First-principles data

With r2SCAN meta-GGA, we obtain for SrGa4Sn4 (space group P42/nmc) an intraband plasma frequency of 3.86 eV, an RMS Fermi velocity of 6.34 ×10⁵ m/s, a ρ_0λ product of 23.2 ×10⁻¹⁶ Ω m², an ω_p,min of 3.79 eV, a maximum plasma frequency of 4.01 eV and a figure of merit ρλ along the optimal transport axis of 22.2 ×10⁻¹⁶ Ω m².

With r2SCAN meta-GGA, we obtain for tetragonal Ba₃MgZn₂ (space group P4/mmm) an intraband plasma frequency of 4.00 eV, an RMS Fermi velocity of 5.56 ×10⁵ m/s, a ρ_0λ product of 17.6 ×10⁻¹⁶ Ω m², an ω_p,min of 3.86 eV, a maximum plasma frequency of 4.07 eV and a figure of merit ρλ along the optimal transport axis of 16.6 ×10⁻¹⁶ Ω m².

With r2SCAN+rVV10, we obtain for monoclinic Nb₂PdSe₂S₄ (space group C2/m) an intraband plasma frequency of 2.14 eV, an RMS Fermi velocity of 4.75 ×10⁵ m/s, a ρ_0λ product of 54.0 ×10⁻¹⁶ Ω m², an ω_p,min of 0.45 eV, a maximum plasma frequency of 3.51 eV and a figure of merit ρλ along the optimal transport axis of 20.8 ×10⁻¹⁶ Ω m².

With r2SCAN meta-GGA, we obtain for hexagonal Hf₄BiSbAs₂ (space group P6̄m2) an intraband plasma frequency of 2.40 eV, an RMS Fermi velocity of 4.46 ×10⁵ m/s, a ρ_0λ product of 42.7 ×10⁻¹⁶ Ω m², an ω_p,min of 1.99 eV, a maximum plasma frequency of 2.58 eV and a figure of merit ρλ along the optimal transport axis of 36.9 ×10⁻¹⁶ Ω m².

With r2SCAN meta-GGA, we obtain for tetragonal Y₂MgSnC (space group P4/mmm) an intraband plasma frequency of 1.94 eV, an RMS Fermi velocity of 5.80 ×10⁵ m/s, a ρ_0λ product of 77.4 ×10⁻¹⁶ Ω m², an ω_p,min of 1.83 eV, a maximum plasma frequency of 2.15 eV and a figure of merit ρλ along the optimal transport axis of 63.8 ×10⁻¹⁶ Ω m².

With r2SCAN meta-GGA, we obtain for cubic TbMgCo₄ (space group F4̄3m) an intraband plasma frequency of 4.02 eV, an RMS Fermi velocity of 2.84 ×10⁵ m/s, a ρ_0λ product of 10.5 ×10⁻¹⁶ Ω m² and a transport spin polarisation of 31 %.

Calculations on orthorhombic BaAu₄Si (space group Cmcm) with r2SCAN meta-GGA yield an intraband plasma frequency of 3.52 eV, an RMS Fermi velocity of 5.92 ×10⁵ m/s, a ρ_0λ product of 25.7 ×10⁻¹⁶ Ω m², an ω_p,min of 3.13 eV, a maximum plasma frequency of 3.98 eV and a figure of merit ρλ along the optimal transport axis of 20.7 ×10⁻¹⁶ Ω m².

With r2SCAN meta-GGA, we obtain for cubic Ca₃Rh₄In₄ (space group I4̄3m) an intraband plasma frequency of 2.00 eV, an RMS Fermi velocity of 2.93 ×10⁵ m/s and a ρ_0λ product of 39.5 ×10⁻¹⁶ Ω m².

Calculations on tetragonal YMgIn₂ (space group P4/mmm) with r2SCAN meta-GGA yield an intraband plasma frequency of 5.07 eV, an RMS Fermi velocity of 8.98 ×10⁵ m/s, a ρ_0λ product of 18.0 ×10⁻¹⁶ Ω m², an ω_p,min of 5.04 eV, a maximum plasma frequency of 5.11 eV and a figure of merit ρλ along the optimal transport axis of 17.5 ×10⁻¹⁶ Ω m².

With r2SCAN meta-GGA, we obtain for β-molybdenum diboride an intraband plasma frequency of 6.27 eV, an RMS Fermi velocity of 6.76 ×10⁵ m/s, a ρ_0λ product of 8.89 ×10⁻¹⁶ Ω m², an ω_p,min of 5.55 eV, a maximum plasma frequency of 7.52 eV and a figure of merit ρλ along the optimal transport axis of 6.87 ×10⁻¹⁶ Ω m².

With r2SCAN meta-GGA, we obtain for monoclinic MnCu₅Au₄ (space group C2/m) an intraband plasma frequency of 5.50 eV, an RMS Fermi velocity of 7.64 ×10⁵ m/s, a ρ_0λ product of 13.1 ×10⁻¹⁶ Ω m², an ω_p,min of 5.41 eV, a maximum plasma frequency of 5.58 eV and a figure of merit ρλ along the optimal transport axis of 12.7 ×10⁻¹⁶ Ω m².

With r2SCAN meta-GGA, we obtain for tetragonal ordered Au₃In₀.₇₅Al₀.₂₅ (space group P4/mmm) an intraband plasma frequency of 7.43 eV, an RMS Fermi velocity of 11.4 ×10⁵ m/s, a ρ_0λ product of 10.6 ×10⁻¹⁶ Ω m², an ω_p,min of 7.32 eV, a maximum plasma frequency of 7.49 eV and a figure of merit ρλ along the optimal transport axis of 10.3 ×10⁻¹⁶ Ω m².